Calculated properties

AgCu2TaSe4 (P-42m) | r2SCAN+rVV10 | vibrational entropy at 50 K 47.2 J/(mol K) | vibrational entropy at 100 K 119.2 J/(mol K) | vibrational entropy at 200 K 230.4 J/(mol K) | vibrational entropy at 298 K 304.0 J/(mol K) | vibrational entropy at 600 K 439.2 J/(mol K) | vibrational entropy at 1000 K 540.8 J/(mol K)
TaPtGa (F-43m, #216) | r2SCAN | vibrational entropy at 50 K 8.4 J/(mol K) | vibrational entropy at 100 K 32.4 J/(mol K) | vibrational entropy at 200 K 73.5 J/(mol K) | vibrational entropy at 298 K 101.1 J/(mol K) | vibrational entropy at 600 K 151.8 J/(mol K) | vibrational entropy at 1000 K 189.9 J/(mol K)
BaAgSb (P6_3/mmc, #194) | r2SCAN+rVV10 | vibrational entropy at 50 K 27.3 J/(mol K) | vibrational entropy at 100 K 65.7 J/(mol K) | vibrational entropy at 200 K 113.1 J/(mol K) | vibrational entropy at 298 K 142.2 J/(mol K) | vibrational entropy at 600 K 194.1 J/(mol K) | vibrational entropy at 1000 K 232.2 J/(mol K)
orthorhombic PrScO3 | r2SCAN | vibrational entropy at 50 K 6.5 J/(mol K) | vibrational entropy at 100 K 24.5 J/(mol K) | vibrational entropy at 200 K 66.5 J/(mol K) | vibrational entropy at 298 K 102.5 J/(mol K) | vibrational entropy at 600 K 179.5 J/(mol K) | vibrational entropy at 1000 K 241.0 J/(mol K)
alpha-Sr2V2O7 | r2SCAN | vibrational entropy at 50 K 23 J/(mol K) | vibrational entropy at 100 K 75 J/(mol K) | vibrational entropy at 200 K 172 J/(mol K) | vibrational entropy at 298 K 248 J/(mol K) | vibrational entropy at 600 K 409 J/(mol K) | vibrational entropy at 1000 K 541 J/(mol K)
rock-salt VN (Fm-3m, #225) | r2SCAN | vibrational entropy at 50 K 0.8 J/(mol K) | vibrational entropy at 100 K 6.4 J/(mol K) | vibrational entropy at 200 K 21.2 J/(mol K) | vibrational entropy at 298 K 34.8 J/(mol K) | vibrational entropy at 600 K 64.8 J/(mol K) | vibrational entropy at 1000 K 89.0 J/(mol K) [observed: standard entropy 37.28 J/(mol K) (298 K)]
NiS2O6F2 (P-3, #147) | r2SCAN+U+rVV10 | vibrational entropy at 50 K 16 J/(mol K) | vibrational entropy at 100 K 57 J/(mol K) | vibrational entropy at 200 K 134 J/(mol K) | vibrational entropy at 298 K 197 J/(mol K) | vibrational entropy at 600 K 342 J/(mol K) | vibrational entropy at 1000 K 469 J/(mol K)
CsCeCuS3 (Cmcm) | r2SCAN+rVV10 | vibrational entropy at 50 K 30.6 J/(mol K) | vibrational entropy at 100 K 79.8 J/(mol K) | vibrational entropy at 200 K 159.0 J/(mol K) | vibrational entropy at 298 K 213.0 J/(mol K) | vibrational entropy at 600 K 314.4 J/(mol K) | vibrational entropy at 1000 K 390.0 J/(mol K)
Cr2O(PO4) (C2/c, #15) | r2SCAN+U | vibrational entropy at 50 K 5.6 J/(mol K) | vibrational entropy at 100 K 26.4 J/(mol K) | vibrational entropy at 200 K 77.6 J/(mol K) | vibrational entropy at 298 K 124.8 J/(mol K) | vibrational entropy at 600 K 234.4 J/(mol K) | vibrational entropy at 1000 K 328.0 J/(mol K)
CoAl3 (Pnma) | r2SCAN | vibrational entropy at 50 K 3.6 J/(mol K) | vibrational entropy at 100 K 19.2 J/(mol K) | vibrational entropy at 200 K 59.2 J/(mol K) | vibrational entropy at 298 K 91.2 J/(mol K) | vibrational entropy at 600 K 156.0 J/(mol K) | vibrational entropy at 1000 K 206.0 J/(mol K)
VSbO4 (I4_1md, #109) | r2SCAN | vibrational entropy at 50 K 3.0 J/(mol K) | vibrational entropy at 100 K 15.6 J/(mol K) | vibrational entropy at 200 K 54.6 J/(mol K) | vibrational entropy at 298 K 92.4 J/(mol K) | vibrational entropy at 600 K 180.0 J/(mol K) | vibrational entropy at 1000 K 252.0 J/(mol K)
CaPdIrO6 (P-31c) | r2SCAN | vibrational entropy at 50 K 11.7 J/(mol K) | vibrational entropy at 100 K 40.5 J/(mol K) | vibrational entropy at 200 K 106.2 J/(mol K) | vibrational entropy at 298 K 164.7 J/(mol K) | vibrational entropy at 600 K 297.9 J/(mol K) | vibrational entropy at 1000 K 406.8 J/(mol K)
RbNdO2 (R-3m, #166) | r2SCAN | vibrational entropy at 50 K 14.0 J/(mol K) | vibrational entropy at 100 K 40.4 J/(mol K) | vibrational entropy at 200 K 86.0 J/(mol K) | vibrational entropy at 298 K 119.6 J/(mol K) | vibrational entropy at 600 K 185.2 J/(mol K) | vibrational entropy at 1000 K 235.2 J/(mol K)
ZnMnAl4Se8 (P-4, #81) | r2SCAN+rVV10 | vibrational entropy at 50 K 56 J/(mol K) | vibrational entropy at 100 K 160 J/(mol K) | vibrational entropy at 200 K 330 J/(mol K) | vibrational entropy at 298 K 452 J/(mol K) | vibrational entropy at 600 K 683 J/(mol K) | vibrational entropy at 1000 K 860 J/(mol K)
YAuAl (Pnma) | r2SCAN | vibrational entropy at 50 K 14.1 J/(mol K) | vibrational entropy at 100 K 41.4 J/(mol K) | vibrational entropy at 200 K 82.5 J/(mol K) | vibrational entropy at 298 K 109.8 J/(mol K) | vibrational entropy at 600 K 160.5 J/(mol K) | vibrational entropy at 1000 K 198.6 J/(mol K)
SrTb2S4 (Pnma, #62) | r2SCAN | vibrational entropy at 50 K 25.9 J/(mol K) | vibrational entropy at 100 K 80.5 J/(mol K) | vibrational entropy at 200 K 171.5 J/(mol K) | vibrational entropy at 298 K 234.5 J/(mol K) | vibrational entropy at 600 K 352.1 J/(mol K) | vibrational entropy at 1000 K 440.3 J/(mol K)